Q: What does r2SCAN+rVV10 give for a (111)-oriented surface of Sc1 Tb1 Te1 [P4/nmm]?
A: The vacuum work function is 3.1 eV.

Q: What does rMS-RPBEl give for an atomically thin sheet of Se8 Sn2 Ta1 Zr1 [P2/m] (2L) (remark: doubtful: the cells may differ in a second way, such as a distortion that only some of them made, so their differences needn't come from the stated change)?
A: The vacuum work function is 5.4 eV.

Task: estimate the HSEsol result for a (110)-oriented surface of Ni4 Si1 [I4/m] (film 15.3 angstroms in thickness).
Answer: vacuum work function 4.4 eV

Task: estimate the r²SCAN result for a (101)-oriented surface of Ba2 Ir1 O4 [I41/acd] (O termination above BaO and Ir).
Answer: vacuum work function 3.7 eV

Task: estimate the r²SCAN result for a (101)-oriented surface of C1 N2 O1 Sc4 [I4/mmm] (ScO termination above ScN).
Answer: vacuum work function 1.4 eV

Q: What does r²SCAN give for a (310)-oriented surface of As2 S1 Sc6 [C2/m] (As termination above Sc)?
A: The vacuum work function is 3.4 eV.

Task: estimate the r²SCAN result for the (100) surface of Ti3AlC4 [Pm-3m] (ending in Ti2C2 over TiAlC2).
Answer: vacuum work function 4.9 eV

Task: estimate the r²SCAN result for a (001)-oriented surface of P8 Ru7 Sr4 [P42/mmc].
Answer: vacuum work function 1.5 eV